Calculated properties

| Compound | Symmetry | Functional | Volume [Å³/atom] |
|---|---|---|---|
| tetragonal YGe2 | I4/mmm | PET-OMAD-S (machine-learned potential) | 20.2 |
| Sr2Ag(AsO4)2 | C2/m | DFT-r2SCAN | 16.0 |
| monoclinic C10H8As3O6V | C2 | rVV10 | 13.0 |
| monoclinic Na2LaAcSe4 | P2/m | r2SCAN+rVV10 | 29.0 |
| orthorhombic NaCuAs2Se4 | Fmm2 | DFT-r2SCAN | 22.6 |
| orthorhombic Nb3Mo13 | Amm2 | DFT-PBEsol | 15.7 |
| triclinic Cd3HgSeS3 | P1 | DFT-PBEsol | 25.8 |
| tetragonal Ca2IrN2 | I4/mmm | DFT-r2SCAN | 16.1 |